Task: estimate the an optimally tuned hybrid (PBE-based, with a spin-orbit correction) result for orthorhombic AgRb2S4V (space group Fddd).
Answer: computed direct–fundamental bandgap difference (optimally tuned hybrid functional) 0.13 eV